Computed values

C7H6Cl2N2S (#2); r2SCAN+rVV10; electron density of states mass: 5.5 m_e; effective density of conduction states at 300 K: 3.3e+20 per cm³; distance to the next conduction band: 0.13 eV; hole mass: 5.2 m_e; hole density of states mass: 6.9 m_e; effective density of valence states at 300 K: 4.5e+20 per cm³
ZrAlSbO6 (#102); r²SCAN; electron density of states mass: 1.1 m_e; effective density of conduction states at 300 K: 2.7e+19 per cm³; distance to the next conduction band: 0.48 eV; hole mass: 1.8 m_e; hole density of states mass: 1.8 m_e; effective density of valence states at 300 K: 5.9e+19 per cm³
NiGdSb (#216); r²SCAN; electron density of states mass: 3.2 m_e; effective density of conduction states at 300 K: 1.4e+20 per cm³; distance to the next conduction band of its spin: 1.12 eV; hole mass: 0.36 m_e; hole density of states mass: 0.95 m_e; effective density of valence states at 300 K: 2.3e+19 per cm³
Li2NpBr6 (P-31c); r2SCAN+rVV10; electron density of states mass: 24 m_e; effective density of conduction states at 300 K: 2.9e+21 per cm³; distance to the next conduction band of its spin: 0.00 eV; hole mass: 20 m_e; hole density of states mass: 13 m_e; effective density of valence states at 300 K: 1.2e+21 per cm³
Na2CeAs2 (P-3m1); r2SCAN+rVV10; electron density of states mass: 24 m_e; effective density of conduction states at 300 K: 3e+21 per cm³; distance to the next conduction band: 0.03 eV; hole mass: 1.6 m_e; hole density of states mass: 7.8 m_e; effective density of valence states at 300 K: 5.5e+20 per cm³
SnF3 (#132); r²SCAN; electron density of states mass: 0.89 m_e; effective density of conduction states at 300 K: 2.1e+19 per cm³; distance to the next conduction band: 1.05 eV; hole mass: 1.1 m_e; hole density of states mass: 1.8 m_e; effective density of valence states at 300 K: 6e+19 per cm³
NaIn5Br6 (C2/m); r2SCAN+rVV10; electron density of states mass: 0.58 m_e; effective density of conduction states at 300 K: 1.1e+19 per cm³; distance to the next conduction band: 0.86 eV; hole mass: 0.40 m_e; hole density of states mass: 0.68 m_e; effective density of valence states at 300 K: 1.4e+19 per cm³
Ca2BN2Cl (#62); r²SCAN; electron density of states mass: 0.46 m_e; effective density of conduction states at 300 K: 7.8e+18 per cm³; distance to the next conduction band: 0.33 eV; hole mass: 3.1 m_e; hole density of states mass: 5.9 m_e; effective density of valence states at 300 K: 3.6e+20 per cm³